- C22H24N4NiO8 (space group #2), neutral hydrogen monovacancy, 2i site at (0.39, 0.05, 0.91), H-rich conditions: r2SCAN+rVV10 formation energy before geometry optimization 1.95 eV, Δμ_tot -1 μB
- IrPt3 (space group Cmmm): LDA D(E) averaged from about 0.2 eV below to about 0.2 eV above EF 1.545 states/eV per atom, mean Fermi velocity ⟨vF⟩ 3.552 10⁵ m/s
- MnPd14Sn intermetallic (space group #123): r²SCAN E_f -0.2 eV/atom
- gadolinium cadmium sulfide Gd2CdS4 (space group #227): r2SCAN+rVV10 E above hull 42 meV/atom, energy of cohesion 5.07 eV/atom, theoretical density 5.12 g cm⁻³ [experiment: Gd2CdS4 (Th3P4 type, I-43d): density = 5.76 g/cm³]
- HfTiGe2O8 (space group #82): PET-MAD-S 1.6 (machine-learned potential) Tr(κL)/3 at 300 K 5.420 W/m·K, phonon thermal conductivity perpendicular to the c-axis at 300 K 6.402 W/m·K, lattice thermal conductivity κL along c at 300 K 3.455 W/m·K, directionally averaged lattice thermal conductivity at 300 K without isotope scattering 5.454 W/m·K
- potassium cadmium titanium oxide K2CdTiO4 (space group #82), under +3.38% shear between [001] and [110]: r²SCAN CBM effective mass 0.69 mₑ
- BiRe2O6 (space group C2/c): HSE06 + spin-orbit coupling σ/τ (no doping, third principal direction, T = 300 K) 9.2 ×10¹⁸ per Ω m s, σ/τ (no doping, third principal direction, T = 600 K) 9.5 ×10¹⁸ per Ω m s, σ/τ (no doping, third principal direction, T = 900 K) 9.7 ×10¹⁸ per Ω m s
- NiU3O10 (space group P-1), at 600 K: r2SCAN+U phonon frequency at which cumulative κ_lat reaches 50% of the total 53 1/cm, phonon frequency at which cumulative κ_lat reaches 90% of the total 329 1/cm